Simulation summary

At the r2SCAN+SOC level, MgHg<sub>3</sub>Se<sub>4</sub> in #215 (remark: The undoped crystal's own electrons and holes change the coefficient by 10 μV/K or more up to 10¹⁸ per cm³ at 300 K, up to 10¹⁹ at 600 K and up to 10²⁰ at 900 K, and the second set's often at heavier doping and lower temperature too. Those values, of which some even have their sign reversed, hang on the gap, and on giving electrons and holes the same relaxation time. r2SCAN usually makes a gap too narrow. HSE06 gives these bands a gap of 0.65 eV) shows a thermopower S (undoped, T = 300 K) of -312 μV/K, a thermopower S (undoped, T = 600 K) of -160 μV/K and a thermopower S (undoped, T = 900 K) of -115 μV/K.